DFT results

In experiments on Al4SiO8 (2:1 mullite, Pbam), the refractive index is 1.66 (approximate average index). monoclinic Al$_{4}$SiO$_{8}$ (#12) was studied in r2SCAN shifted to the HSE06 gap, where its refractive index at 589 nm in a direction 59° from the a axis equals 1.66, its n (λ = 589 nm, E at 24° to c) equals 1.68 and its refractive index at 589 nm for light polarized along b equals 1.70.

Cr2RhN (P-6m2) was studied in r²SCAN, where its V$_{zz}$ at the Cr nucleus equals -1.81 ×10²¹ V/m², its asymmetry parameter η of the Cr EFG tensor equals 0.15, its size of the Cr NMR quadrupolar coupling C$_{Q}$ equals 6.56 MHz, its highest-frequency Cr NQR line equals 3.29 MHz, its V$_{zz}$ at the Rh nucleus equals -5.22 ×10²¹ V/m² and its asymmetry parameter η of the Rh EFG tensor equals 0.18.

Within r2SCANh, chalcopyrite lithium gallium telluride is found to have a heat of formation of -0.78 eV/atom.

Within r²SCAN, NiPt6Al2 (Fmmm) is found to have a density of states at the Fermi level of 0.55 per eV per atom.

Within r²SCAN, hexagonal NiTi$_{2}$V$_{2}$N$_{3}$ (#194) is found to have an atomic volume of 10.2 Å^3/atom.

Within HSE, Y2Br5 (P21/m) is found to have a theoretical electronic band gap of 1.01 eV.

Ba2ZnPaS5 (Cmc21) was studied in r2SCAN+rVV10, where its atomic volume equals 26.2 Å^3/atom.

Within r2SCAN with HSE06 band edges, the point defect Ga$_{Sc}$ in monoclinic ordered Sc$_{0.25}$Ga$_{0.75}$N (#8) (in the growth that favours it most) (remark: Its formation energy is below zero at every Fermi level, so either the crystal takes up this defect in bulk, or a competing phase that would limit it isn't listed) is found to have a defect formation energy with E$_{F}$ halfway between the VBM and CBM of -1.12 eV.

Within r²SCAN, tetragonal La$_{2}$Ni$_{3}$ZnAs$_{4}$ (#115) is found to have an absorptive part of the interband relative permittivity at 3 eV of 13 and an absorptive part of the interband relative permittivity at 5 eV of 9.0.

Within r²SCAN, the point defect Nb$_{W}$ (site 1 of 2) in monoclinic W$_{3}$O$_{8}$ (#13) (1 in 12) is found to have a DOS within ~0.4 eV of E$_{F}$ of 0.391 states/eV per atom.

Within r2SCAN+rVV10, AlAsSe3 (C2/m) is found to have a density-of-states mass of conduction electrons of 0.65 m0, an effective conduction band density of states (300 K) of 1.3e+19 cm^-3, an energy distance from the lowest conduction band to the next of 0.44 eV, an effective mass of holes of 0.66 m0, a valence band DOS mass of 4.1 m0 and a N$_{v}$ at room temperature of 2.1e+20 cm^-3.

tetragonal PdSb$_{2}$O$_{6}$ (#136) (at 600 K) was studied in r²SCAN, where its lattice thermal conductivity along the a axis within a single 100 nm grain equals 7.9 W/mK, its b-axis lattice thermal conductivity of a single 100 nm grain equals 7.9 W/mK and its lattice thermal conductivity κ$_{L}$ of an individual 100 nm crystallite along the c axis equals 8.2 W/mK.

tetragonal Ca$_{5}$Au$_{2}$N$_{4}$ (#130) was studied in r²SCAN, where its V$_{zz}$ at the N nucleus equals 4.98 ×10²¹ V/m², its asymmetry parameter η of the N EFG tensor equals 0.67, its size of the N NMR quadrupolar coupling C$_{Q}$ equals 2.46 MHz and its highest-frequency N NQR line equals 2.26 MHz.

trigonal BaCaNi$_{3}$ (#156) was studied in r2SCAN+rVV10, where its V$_{zz}$ at the Ba nucleus equals -14.1 ×10²¹ V/m², its asymmetry parameter η of the Ba EFG tensor equals 0.00, its size of the Ba NMR quadrupolar coupling C$_{Q}$ equals 80.3 MHz, its highest-frequency Ba NQR line equals 40.1 MHz, its V$_{zz}$ at the Ca nucleus equals -1.55 ×10²¹ V/m² and its asymmetry parameter η of the Ca EFG tensor equals 0.00.

Within r2SCAN+rVV10, cubic K$_{6}$MgBr$_{8}$ (#225) is found to have a heat of formation of -1.91 eV/atom.

α-BaZn$_{2}$P$_{2}$ was studied in r²SCAN, where its occupation n_5p per Ba atom equals 6.0, its occupied Ba 5p band center relative to the valence band maximum equals -13.63 eV, its occupation n_3d per Zn atom equals 10, its occupied Zn 3d band center relative to the valence band maximum equals -7.42 eV, its occupation n_3p per P atom equals 4.8 and its occupied P 3p band center relative to the valence band maximum equals -2.75 eV.

Within vdW-DF3-opt1, monoclinic ZrHfSe$_{2}$Te$_{2}$ (#10) (+3% uniaxial strain along [100], other dimensions held) is found to have a strain energy E$_{s}$ of 2.519 meV per atom and a uniaxial stress (tension positive) of 0.935 GPa.

monoclinic Na$_{2}$TlInBr$_{4}$ (#10) (+1.5% uniaxial strain along [100]) was studied in MACE-MPA-0 (machine-learned potential), where its lowest q = 0 optical phonon frequency ν$_{opt}$ (minus sign if imaginary) equals 28.62 cm⁻¹.

trigonal Cu$_{8}$Bi (#143) was studied in r²SCAN, where its heat of formation equals 0.03 eV/atom.

Within r2SCAN+rVV10 with HSE06 band edges, S on Ge's site in GeSeS (P21/c) (remark: further charges may be stable) is found to have a zero-phonon line for electron capture in charge state +1 of 1.86 eV, a lattice relaxation energy for electron capture by the +1 charge state of 0.92 eV, a PL peak position for radiative electron capture by the +1 charge state of 0.93 eV and a PL FWHM (300 K, electron capture, initial charge +1) of 0.52 eV.

rhombohedral SrCrTi(PO$_{4}$)$_{3}$ (#161) was studied in HSE, where its largest absolute integrated magnetization in any Cr atomic sphere equals 2.43 μ_B.

Within r2SCAN+rVV10, orthorhombic ordered Cs$_{0.5}$Rb$_{1.5}$Se (#26) is found to have a shortest Rb–Se bond length of 3.32 Å and a shortest Cs–Se bond length of 3.60 Å.

Within r2SCAN+rVV10, amorphous Ta42Ti27Zr21Hf10 oxide (remark: a learned potential made the glass) is found to have a mass density (ρ) of 6.54 g/cm^3.

orthorhombic ordered YSb$_{0.75}$As$_{0.25}$ (#65) was studied in r2SCAN+rVV10, where its elastic constant C$_{44}$ equals 31.6 GPa, its elastic constant C$_{55}$ equals 73.2 GPa and its elastic constant C$_{66}$ equals 31.3 GPa.

Within r²SCAN, tetragonal Zr$_{4}$PtIn$_{2}$Ga (#99) is found to have a DOS within ~0.4 eV of E$_{F}$ of 0.679 states/eV per atom and an energy relative to the ordered I4/mmm structure of -15.57 meV per atom.

orthorhombic TaCoGe (#62) was studied in r²SCAN, where its size of the Co NMR quadrupolar coupling C$_{Q}$ equals 20.1 MHz, its highest-frequency Co NQR line equals 4.26 MHz, its V$_{zz}$ at the Ge nucleus equals 2.91 ×10²¹ V/m², its asymmetry parameter η of the Ge EFG tensor equals 0.59, its size of the Ge NMR quadrupolar coupling C$_{Q}$ equals 13.8 MHz and its highest-frequency Ge NQR line equals 2.24 MHz.

Within GGA-PBEsol, a (0 0 1) slab of monoclinic calcium diselenite (#15) (13.4 Å film) is found to have a surface electron affinity χ of 3.28 eV.

YMn7O12 (Im-3) was studied in r2SCAN+U, where its logarithmic derivative of the magnetic moment with respect to volume equals 0.30 and its incompressibility K equals 201 GPa.

trigonal In$_{2}$SeS$_{2}$ (#164) was studied in r2SCAN+rVV10, where its shortest In–S bond length equals 2.53 Å and its shortest In–Se bond length equals 2.91 Å.

Within PET-OMat-S (machine-learned potential), trigonal HgZn$_{3}$S$_{3}$Te (#156) is found to have a B$_{0}$ of 54 GPa.

Within HSE, In substituting for Ga in Ga2Si2O7 (C2/m) (1 in 8) is found to have a theoretical width of the largest electronic gap close to E$_{F}$ of 5.494 eV and a theoretical HOMO-LUMO gap of 5.494 eV.

Within r2SCAN+rVV10, Y3AuTe2 (Fddd) is found to have a theoretical electronic band gap E$_{g}$ with SOC included of 0.00 eV.